DFT results

formula & symmetry & case & functional & remark & result & experiment \\
\hline
monoclinic MnCr2Se6 (manganese chromium selenide) & No. 12 & temperature: 300 K & r²SCAN+rVV10 & - & median free path (heat carriers) 43 nm; median speed (heat carriers) 2.0 km/s; median lifetime (heat carriers) 20 ps & - \\
NiZrF6 & R-3 & - & r²SCAN+U & without LO-TO splitting & highest zone-center phonon 644 cm-1 & - \\
tetragonal K2LiAg3V2O8 & No. 81 & -1% (001) biaxial strain & PBEsol & - & volume 14 Å³/atom & - \\
orthorhombic La-Pt-Al compound La2Pt9Al16 & No. 71 & - & r2SCAN & - & volume 17 Å³/atom & - \\
monoclinic Ca2ScOsO6 (calcium scandium osmium oxide) & No. 14 & - & r2SCAN & - & electron effective mass 0.99 m_e & - \\
Ga2AlPAs2 & P3m1 & at 4 GPa & ωB97X & - & volume 21 Å³/atom & - \\
tetragonal Zr5TaSb2 (zirconium tantalum antimonide) & No. 140 & Sb-121 Mossbauer data & r2SCAN & - & isomer shift against InSb (Sb) 1.98 mm/s; quadrupole coupling (Sb) -5.71 mm/s; field gradient Vzz (Sb) 13.0 ×10²¹ V/m²; field gradient's asymmetry (Sb) 0.97 & - \\
monoclinic Sn2TaSe6 (tin tantalum selenide) & No. 12 & - & r²SCAN+rVV10 & - & layer thickness between outermost nuclei 3.23 Å; layer spacing in the crystal 6.24 Å; shortest contact between layers 3.67 Å & - \\
SrPd3AgAu & P-6m2 & - & r2SCAN & metallic, and in good metals electrons carry most of the heat & bulk over shear modulus 2.38; longitudinal sound speed 4.08 km/s; transverse sound speed 2.12 km/s; mean sound speed 2.37 km/s; Debye temperature 261 K; minimum lattice thermal conductivity 0.64 W/(m K) & - \\
Rb6CaI8 & R-3 & - & r²SCAN+rVV10 & - & energy above hull 24 meV/atom; cohesive energy 2.98 eV/atom; density 3.79 g/cm³; formation energy with spin-orbit coupling -1.713 eV/atom & - \\
ZnTe(110)/InP(110) interface & - & - & r²SCAN+rVV10 & - & work of separation 1.29 J/m²; shortest distance across 2.32 Å; interface dipole 0.0196 eV & - \\
triclinic C13H19Cl2NO & No. 2 & - & HSE06 & - & calculated least direct gap 3.94 eV; calculated band gap with spin-orbit coupling 3.86 eV & - \\
Amm2 BaTiO3(100) on Fm-3m LiH(100) & - & - & r²SCAN+rVV10 & - & work of separation 1.54 J/m²; shortest distance across 1.95 Å & - \\
UO2Cl2 & Pnma & - & r2SCAN & - & energy above hull 0.0 meV/atom; cohesive energy 5.37 eV/atom; density 5.25 g/cm³; formation energy with spin-orbit coupling -2.640 eV/atom & density 5.28 g/cm³, formation enthalpy -302.9 kcal/mol, or -2.627 eV/atom (298 K) \\
tetragonal ordered Ti3Mo1.5W0.5Al & No. 107 & - & r2SCAN & - & formation energy -0.2 eV/atom & - \\
rhombohedral CaVO2 (calcium vanadium oxide) & No. 166 & temperature: 600 K & r²SCAN+U & - & cubic forces at classical thermal displacements percent of harmonic 21; four phonon percent of heat carrying phonons scattering 11; tunnelling percent of conductivity 2 & - \\